Calculated properties

* VMo3Ru4 (space group P-6m2): OFR2 volume of the conventional unit cell (8 atoms) 113.4 Å³, volume per atom 14.18 Å³
* CoNa2O4Sr (space group I-4): r²SCAN unit cell volume 212.0 Å³, number of atoms in the cell 16, volume per atom 13.25 Å³
* MoCu (space group P4/mmm): PBEsol unit cell volume (2 atoms) 26.68 Å³
* rock-salt ZrN (space group Fm-3m): AM05 unit cell volume 94.98 Å³, number of atoms in the cell 8
* cubic Laves phase HfW2: LDA volume of the conventional unit cell 419.7 Å³, number of formula units Z 8, volume per atom 17.49 Å³
* Zn2CoWO6 (space group R3): r2SCAN+U cell volume V (hexagonal axes, Z = 3) 322.2 Å³
* F4InTb (space group Cm): r²SCAN cell volume V (Z = 2) 203.0 Å³
* Al2BaSi2 (space group I4/mmm): r²SCAN unit cell volume (10 atoms) 230.0 Å³